{"compound": "Ba4Li3AgAs4", "space_group": "#44", "method": "GGA-PBEsol", "cell volume V [Å³]": 632.8, "number of atoms in the cell": 24}
{"compound": "CoCN2", "space_group": "#194", "method": "PET-MAD-S 1.6 (machine-learned potential)", "cell volume V (8 atoms) [Å³]": 70.29, "volume per atom [Å³]": 8.786}
{"compound": "Nd2CN2O2", "space_group": "#164", "method": "r²SCAN", "cell volume V (7 atoms) [Å³]": 107.8}
{"compound": "HgZnSSe", "space_group": "#25", "method": "LDA", "unit cell volume [Å³]": 92.34, "number of formula units Z": 1}